Computed values

(001) CoNbO4 surface (C2/m)
functional: the study of adsorption in HSE06+D4 (starting from r²SCAN's structures)
ΔE_ads(H2O) at the HSE06-D4 level: -1.15 eV
ΔE_ads(NH3) at the HSE06-D4 level: -1.59 eV
E_ads(H2O) − E_ads(NH3) (HSE06+D4): 0.45 eV